[r²SCAN shifted to the HSE06 gap] HfInCuTe2S in #63: calculated onset above band gap = 0.21 eV, onset of direct absorption at 10 per μm = 0.96 eV, direct absorption at 589 nm = 26 per μm, efficiency of an ideal solar cell 0.5 μm thick by direct absorption = 18.0 %